{"compound": "Ga4Cu2Pd3", "space_group": "No. 12", "method": "r²SCAN", "Ga 4p PDOS per atom integrated over occupied states": 2.2, "Ga 4p-band center vs. E_F (occupied states) [eV]": -4.13}
{"compound": "CrMoB", "space_group": "No. 62", "method": "r²SCAN", "bulk modulus B [GPa]": 312}
{"compound": "Ta4Ti", "space_group": "No. 166", "system": "-3.6% isotropic strain within the (0001) plane", "method": "mBEEF", "average volume per atom [Å3/atom]": 16.6}
{"compound": "AgF2", "space_group": "Pbcn", "system": "(010) surface, 5.3 Å film", "method": "r²SCAN", "average nearest-neighbour interatomic distance [angstrom]": 2.070, "distance between the top and bottom atomic planes of the slab [angstrom]": 3.442, "minimum interatomic distance [angstrom]": 1.997}
{"compound": "Sn6AgPd", "space_group": "No. 148", "system": "at the lattice parameters of NiAgSn6", "method": "HSE06", "calculated VBM–CBM gap [eV]": 0.00}
{"compound": "Zn3Ca4F14", "space_group": "No. 189", "method": "r²SCAN", "remark": "signs depend on the cell's orientation", "SHG coefficient d11 [pm/V]": 0.18}
{"compound": "AlPt2", "space_group": "No. 225", "method": "PBEsol", "density of states N(E) averaged over approximately E_F ± 0.2 eV [states/eV per atom]": 0.323, "⟨v_F⟩ [10⁵ m/s]": 9.660, "Hill shear modulus [GPa]": 58.88, "Young's modulus (Voigt–Reuss–Hill average) [GPa]": 160.2, "C11 [GPa]": 293.0, "C12 [GPa]": 140.7}
{"compound": "TmCsS2", "space_group": "No. 166", "system": "hole trapped by its own lattice distortion", "method": "r2SCAN+rVV10", "remark": "no self-trapped carrier was found", "trapping energy E_trap [eV]": 0.00}
{"compound": "VCrP2", "space_group": "P-3m1", "method": "r²SCAN", "electronic DOS at the Fermi energy [per eV per atom]": 0.16}
{"compound": "Mn3VO8", "space_group": "Cmc21", "method": "r2SCAN+U", "maximum phonon wavenumber [cm-1]": 729, "maximum ω_LO(Γ) [cm-1]": 729, "mean phonon frequency [cm-1]": 428, "first-moment Debye temperature [K]": 821, "largest phonon band gap [cm-1]": 0, "ZPE [meV per atom]": 79.6}
{"compound": "CuIrZrMg", "space_group": "No. 216", "method": "r²SCAN", "rigidity modulus [GPa]": 46.8, "modulus of elasticity [GPa]": 127, "Poisson ratio": 0.36, "theoretical density [g/cc]": 9.47, "inverse volume compressibility [GPa]": 146, "universal elastic anisotropy (A_U)": 1.6}
{"compound": "CdK2Te2", "space_group": "No. 72", "method": "r2SCAN+rVV10", "density of states effective mass for electrons [m₀]": 0.75, "effective conduction band density of states (300 K) [cm^-3]": 1.6e+19, "energy difference between the first and second conduction bands [eV]": 0.48, "effective mass (holes) [m₀]": 1.7, "hole DOS mass m_dh [m₀]": 2.1, "hole effective density of states (Nv) at room temperature [cm^-3]": 7.6e+19}
{"compound": "GaZnNiRu", "space_group": "No. 216", "method": "PET-OMat-S (machine-learned potential)", "remark": "without LO-TO splitting", "highest optical phonon frequency at Γ [cm-1]": 225}
{"compound": "La11Rh4In9", "space_group": "Cmmm", "method": "r²SCAN", "main component V_zz of the EFG tensor at Rh [×10²¹ V/m²]": 16.0, "asymmetry parameter of the electric field gradient at Rh": 0.62}
{"compound": "Pt6NiFe5", "space_group": "No. 65", "method": "r²SCAN", "calculated VBM–CBM gap [eV]": 0.00}
{"compound": "SbSeBr", "space_group": "No. 62", "method": "r2SCAN+rVV10", "formation enthalpy [eV/atom]": -0.48}
{"compound": "In4PtEu", "space_group": "No. 63", "method": "r²SCAN", "elastic tensor component C11 [GPa]": 115, "elastic tensor component C12 [GPa]": 34.1, "elastic tensor component C13 [GPa]": 61.3, "elastic tensor component C22 [GPa]": 123, "elastic tensor component C23 [GPa]": 43.9, "elastic tensor component C33 [GPa]": 85.0}
{"compound": "(001) CrNi2Se4 surface", "space_group": "No. 74", "method": "r²SCAN", "specific surface energy [J/m2]": 0.51}
{"compound": "orthorhombic Pt2Ge3(100)/hexagonal BaAg5(11-21)", "method": "r2SCAN+rVV10", "W_sep [J/m2]": 1.96, "shortest film–substrate distance [angstrom]": 2.57, "Φ(Pt2Ge3) − Φ(BaAg5) [eV]": 1.38}
{"compound": "Ir2Ge3", "space_group": "No. 167", "method": "r²SCAN", "theoretical density [g/cc]": 11.11, "formation energy ΔE_cp relative to the most competing phases [meV per atom]": 79, "cohesive energy [eV/atom]": 5.42, "density of states at the Fermi level [per eV per atom]": 0.61}
{"compound": "Ba2In3Bi5", "space_group": "Ibam", "method": "r2SCAN+rVV10", "main component V_zz of the EFG tensor at Ba [×10²¹ V/m²]": -5.34, "asymmetry parameter of the electric field gradient at Ba": 0.09, "magnitude of the Ba quadrupole coupling constant [MHz]": 30.5, "highest nuclear quadrupole resonance frequency of barium [MHz]": 15.3}
{"compound": "Rb3GaPb4", "space_group": "Pmmn", "method": "r²SCAN", "Rb 4p PDOS per atom integrated over occupied states": 6.0, "Rb 4p-band center vs. E_F (occupied states) [eV]": -13.09, "Ga 4s PDOS per atom integrated over occupied states": 1.2, "Ga 4s-band center vs. E_F (occupied states) [eV]": -6.13, "Ga 4p PDOS per atom integrated over occupied states": 2.2, "Ga 4p-band center vs. E_F (occupied states) [eV]": -2.88}
{"compound": "Mn2NbTa3", "space_group": "No. 123", "method": "r²SCAN", "absorptive part ε_2 of the interband dielectric function averaged from 800 to 2500 nm": 33}
{"compound": "anatase TiO2", "system": "N_O–N_O complex", "method": "HSE06", "remark": "N_O–N_O(+6) may not be converged; a level of N_O–N_O may be missing", "total magnetization for charge state q = +6 [Bohr magnetons]": 0}
{"compound": "RhMnTiSi", "space_group": "No. 216", "method": "r²SCAN", "bulk modulus B [GPa]": 240}
{"compound": "Ga2S3", "space_group": "No. 36", "method": "r2SCAN+rVV10", "mean onsite force constant of the gallium atoms [N/m]": 153, "mean onsite force constant of the sulfur atoms [N/m]": 147}
{"compound": "Cu2O", "space_group": "Pn-3m", "system": "Mg on Cu's site next to Zn on Cu's site", "method": "r²SCAN", "remark": "the host may rearrange around Mg_Cu–Zn_Cu(0); the host may rearrange around Mg_Cu–Zn_Cu(-1); at or just beyond a band edge in HSE06", "E(0/−) - E_VBM [eV]": 1.11}
{"compound": "α-quartz GeO2", "space_group": "P3121", "method": "r2SCANh", "calculated VBM–CBM gap [eV]": 5.27, "experiment": "band gap = 6.6 eV (hexagonal, quartz type)"}
{"compound": "glassy Sn24.5Si5.6Zn4.9O65", "method": "r2SCAN+rVV10", "remark": "a learned potential made the glass; this method failed its lab check; its conductivities tend to be low", "Allen-Feldman thermal conductivity at 100 K [W m⁻¹ K⁻¹]": 0.404, "Allen-Feldman thermal conductivity at 150 K [W m⁻¹ K⁻¹]": 0.533, "Allen-Feldman thermal conductivity at 200 K [W m⁻¹ K⁻¹]": 0.621, "Allen-Feldman thermal conductivity at 250 K [W m⁻¹ K⁻¹]": 0.682, "Allen-Feldman thermal conductivity at 400 K [W m⁻¹ K⁻¹]": 0.778, "Allen-Feldman thermal conductivity at 500 K [W m⁻¹ K⁻¹]": 0.807}
{"compound": "Bi2O5S", "space_group": "No. 1", "method": "HSE06", "calculated VBM–CBM gap [eV]": 3.22}
{"compound": "Zn2CdK2S4", "space_group": "No. 12", "method": "HSE06", "calculated VBM–CBM gap [eV]": 2.92}
{"compound": "LiLaC2O6", "space_group": "No. 15", "method": "r²SCAN", "rigidity modulus [GPa]": 36.7, "modulus of elasticity [GPa]": 97.8, "Poisson ratio": 0.33, "theoretical density [g/cc]": 3.90, "inverse volume compressibility [GPa]": 93.5, "universal elastic anisotropy (A_U)": 0.93}